First-principles data

When MoZrSiGe (No. 25) is calculated with PET-OMAD-S (machine-learned potential) (remark: doubtful: it relaxed to a cell whose proportions differ from the given one's by over 8%), the K0 is 136 GPa.
When ordered Sn₀.₂₅Ge₀.₂₅Si₀.₅O₂ (No. 10) is calculated with r²SCAN, the K0 is 272 GPa.
When Nb3V3Sn2 (R32) is calculated with r²SCAN, the K0 is 146 GPa.
When AlFeMnNb (No. 216) is calculated with r²SCAN, the K0 is 144 GPa.
We ran r²SCAN on MgPtSn (F-43m) and found that its K0 is 103 GPa.
We ran SevenNet-0 (machine-learned potential) on ordered In₀.₅Al₀.₅S (No. 166) and found that its K0 is 51 GPa.
When LaLuO₃ (lanthanum lutetium oxide) (No. 148) is calculated with r²SCAN, the K0 is 131 GPa.
When Cs₃P₃O₂F₁₆ (No. 2) is calculated with r2SCAN+rVV10, the K0 is 20 GPa.
We ran r²SCAN on Cu₉Mn₃La₂P₇ (No. 174) and found that its K0 is 113 GPa.
We ran r²SCAN on MgPtAgIn (F-43m) and found that its K0 is 116 GPa.
We ran r²SCAN on Cr₃Cu₃Tb₂Te₆ (No. 164) and found that its K0 is 53 GPa.
We ran r²SCAN on In₂Ni₃La (No. 189) and found that its K0 is 104 GPa.
We ran r²SCAN on OsSi₂P₄ (No. 4) and found that its K0 is 150 GPa.
When SbAs₇O₂₀ (No. 1) is calculated with r2SCAN+rVV10, the K0 is 92 GPa.
When Pd₂Y₂Si₃ (No. 63) is calculated with r²SCAN, the K0 is 125 GPa.
When VHf₃C₄ (No. 139) is calculated with PET-OMat-S (machine-learned potential), the K0 is 243 GPa.
We ran PBE0+SOC on BaO₃ (No. 41) and found that its K0 is 49 GPa.
When PdLiH (No. 123) is calculated with r²SCAN, the K0 is 89 GPa.
We ran GGA-PBEsol on ordered Mo₀.₅W₀.₅Rh₂ (No. 2) and found that its K0 is 310 GPa.
We ran r²SCAN on La3CF5 (C2/c) and found that its K0 is 86 GPa.
When Pd₃Ni₂ (No. 164) is calculated with r²SCAN, the K0 is 182 GPa.
When RuLa₆Te₅ (No. 12) is calculated with r2SCAN+rVV10, the K0 is 50 GPa.
When V₃Ga₂O₈ (No. 15) is calculated with r2SCAN+U, the K0 is 169 GPa.
When MoTa₅Si₂ (No. 115) is calculated with GGA-PBEsol, the K0 is 221 GPa.